Calculated properties

NiAmAtO₆ (#149)
functional: r2SCAN+U
energy above hull: 99 meV/atom
states at Fermi level: 0.03 per eV per atom
unenhanced Sommerfeld coefficient: 0.63 mJ/(mol K²)
density: 8.60 g/cm³
formation energy with spin-orbit coupling: -1.416 eV/atom

BaAu₃In₂ (#63)
functional: r2SCAN
energy above hull: 29 meV/atom
cohesive energy: 3.42 eV/atom
states at Fermi level: 0.48 per eV per atom
unenhanced Sommerfeld coefficient: 6.84 mJ/(mol K²)
density: 10.51 g/cm³
formation energy with spin-orbit coupling: -0.577 eV/atom

Ba₅Rh₂O₉ (#150)
functional: r2SCAN
energy above hull: 0.0 meV/atom
cohesive energy: 5.16 eV/atom
states at Fermi level: 0.40 per eV per atom
unenhanced Sommerfeld coefficient: 15.0 mJ/(mol K²)
density: 6.55 g/cm³

ScHf3N (Pmn21)
functional: r2SCAN
energy above hull: 73 meV/atom
cohesive energy: 6.39 eV/atom
states at Fermi level: 0.68 per eV per atom
unenhanced Sommerfeld coefficient: 8.05 mJ/(mol K²)
density: 10.57 g/cm³
formation energy with spin-orbit coupling: -0.809 eV/atom

MgCu₄Sn (#216)
functional: r2SCAN
energy above hull: 0.0 meV/atom
cohesive energy: 3.54 eV/atom
states at Fermi level: 0.14 per eV per atom
unenhanced Sommerfeld coefficient: 1.98 mJ/(mol K²)
density: 7.73 g/cm³
formation energy with spin-orbit coupling: -0.117 eV/atom

CaY₃Ga₂ (#26)
functional: r2SCAN
energy above hull: 64 meV/atom
cohesive energy: 3.83 eV/atom
states at Fermi level: 0.47 per eV per atom
unenhanced Sommerfeld coefficient: 6.66 mJ/(mol K²)
density: 4.74 g/cm³

La₆RuRh₂Pd (#146)
functional: r2SCAN
energy above hull: 43 meV/atom
cohesive energy: 5.06 eV/atom
states at Fermi level: 0.53 per eV per atom
unenhanced Sommerfeld coefficient: 12.5 mJ/(mol K²)
density: 6.96 g/cm³

CaNi₂Cu₄ (#139)
functional: r2SCAN
energy above hull: 77 meV/atom
cohesive energy: 3.87 eV/atom
states at Fermi level: 0.51 per eV per atom
unenhanced Sommerfeld coefficient: 8.40 mJ/(mol K²)
density: 7.36 g/cm³

K3EuP2S8 (P21)
functional: r2SCAN+rVV10
energy above hull: 0.0 meV/atom
cohesive energy: 3.81 eV/atom
states at Fermi level: 0.37 per eV per atom
unenhanced Sommerfeld coefficient: 12.2 mJ/(mol K²)
density: 2.76 g/cm³

Y₃HfAl₈ (#160)
functional: r2SCAN
energy above hull: 26 meV/atom
cohesive energy: 4.49 eV/atom
states at Fermi level: 0.37 per eV per atom
unenhanced Sommerfeld coefficient: 10.6 mJ/(mol K²)
density: 4.73 g/cm³
formation energy with spin-orbit coupling: -0.538 eV/atom

V₅Ga₅Al₂ (#12)
functional: r2SCAN
energy above hull: 103 meV/atom
cohesive energy: 3.93 eV/atom
states at Fermi level: 0.38 per eV per atom
unenhanced Sommerfeld coefficient: 10.8 mJ/(mol K²)
density: 6.22 g/cm³

Y2NiRuAl4 (Amm2)
functional: r2SCAN
energy above hull: 38 meV/atom
cohesive energy: 4.85 eV/atom
states at Fermi level: 0.51 per eV per atom
unenhanced Sommerfeld coefficient: 9.60 mJ/(mol K²)
density: 5.05 g/cm³

La2Rh3AlSi4 (P-4m2)
functional: r2SCAN
energy above hull: 70 meV/atom
cohesive energy: 5.60 eV/atom
states at Fermi level: 0.50 per eV per atom
unenhanced Sommerfeld coefficient: 11.8 mJ/(mol K²)
density: 6.71 g/cm³

Cr2Mn2Fe2GeSi (P-4m2)
functional: r2SCAN
energy above hull: 112 meV/atom
cohesive energy: 3.99 eV/atom
states at Fermi level: 0.68 per eV per atom
unenhanced Sommerfeld coefficient: 12.80 mJ/(mol K²)
density: 6.81 g/cm³

La₃InAl (#63)
functional: r2SCAN
energy above hull: 92 meV/atom
cohesive energy: 3.95 eV/atom
states at Fermi level: 0.57 per eV per atom
unenhanced Sommerfeld coefficient: 6.75 mJ/(mol K²)
density: 5.90 g/cm³

Ca₂Ir₂Ga (#15)
functional: r2SCAN
energy above hull: 0.0 meV/atom
cohesive energy: 4.89 eV/atom
states at Fermi level: 0.52 per eV per atom
unenhanced Sommerfeld coefficient: 6.15 mJ/(mol K²)
density: 8.53 g/cm³
formation energy with spin-orbit coupling: -0.617 eV/atom